When cubic Ta<sub>3</sub>PtN in Pm-3m (in the V<sub>3</sub>PtN lattice) is calculated with revTPSS, the density of states N(E) averaged over approximately E<sub>F</sub> ± 0.2 eV is 0.570 states/eV per atom. We ran HSE12 on a thin (110)-oriented layer of Sc<sub>2</sub>PdCu<sub>2</sub> (thickness t ≈ 12 Å (ordered-cell indices), Ag substitution at the outermost Cu sites) and found that its density of states N(E) averaged over approximately E<sub>F</sub> ± 0.2 eV is 0.406 states/eV per atom. When BaPdAlSi₂ in I4mm is calculated with optB88-vdW, the density of states N(E) averaged over approximately E<sub>F</sub> ± 0.2 eV is 0.369 states/eV per atom. When trigonal Cu<sub>3</sub>Co<sub>4</sub>Ge<sub>2</sub> in P-3m1 is calculated with DFT (LDA), the density of states N(E) averaged over approximately E<sub>F</sub> ± 0.2 eV is 0.891 states/eV per atom, the degree of spin polarisation around E<sub>F</sub> is -45.92 % and the highest spin moment of any atom is 0.733 μB. When Ni3Sn4 in C2/m (-1.2% uniaxial strain along [100]) is calculated with DFT (LDA) (remark: doubtful: the average over energy may be far from the value at the Fermi level itself, and can even change the other way), the density of states N(E) averaged over approximately E<sub>F</sub> ± 0.2 eV is 0.418 states/eV per atom. When Ag4In3Sn3 in P3m1 is calculated with DFT-r2SCAN, the density of states N(E) averaged over approximately E<sub>F</sub> ± 0.2 eV is 0.322 states/eV per atom. We ran DFT (LDA) on an atomically thin sheet of Ge<sub>2</sub>S<sub>3</sub>Te (biaxial strain ε<sub>∥</sub> = -1.6%) and found that its density of states N(E) averaged over approximately E<sub>F</sub> ± 0.2 eV is 0.259 states/eV per atom. We ran DFT-r2SCAN on hexagonal Zr<sub>3</sub>Ir<sub>2</sub>RhGa<sub>3</sub>(10-10) in P-62m (thickness t = 12.4 Å) and found that its density of states N(E) averaged over approximately E<sub>F</sub> ± 0.2 eV is 0.531 states/eV per atom. When cubic YNi<sub>4</sub>In in F-43m is calculated with vdW-DF-cx, the density of states N(E) averaged over approximately E<sub>F</sub> ± 0.2 eV is 0.708 states/eV per atom. When orthorhombic Ag<sub>2</sub>SnSe<sub>3</sub> in Imm2 is calculated with DFT-PBEsol, the density of states N(E) averaged over approximately E<sub>F</sub> ± 0.2 eV is 0.122 states/eV per atom, the isotropic shear modulus μ (Hill approximation) is 12.44 GPa, the aggregate Young's modulus Y (VRH) is 34.62 GPa, the VRH Poisson's ratio is 0.392, the polycrystalline longitudinal sound velocity is 3.450 km/s and the v<sub>t</sub> (polycrystal) is 1.455 km/s. When rhombohedral PtTe in R-3m (ε_[1-100] = +2.4%, uniaxial) is calculated with DFT (LDA), the density of states N(E) averaged over approximately E<sub>F</sub> ± 0.2 eV is 0.474 states/eV per atom and the avg. Fermi velocity v<sub>F</sub> is 7.838 10⁵ m/s. When Mo₂ReS₃Se₃ in Cm is calculated with rVV10, the density of states N(E) averaged over approximately E<sub>F</sub> ± 0.2 eV is 0.496 states/eV per atom.